Calculated properties

We ran r2SCAN on trigonal BaInGe (space group P3m1) and found that its ρ(300 K) is 87 μΩ·cm.

We ran r2SCAN on cubic Zr3Au (space group Pm-3n) (at the lattice parameters of Ti3Au) and found that its ρ(300 K) is 27 μΩ·cm.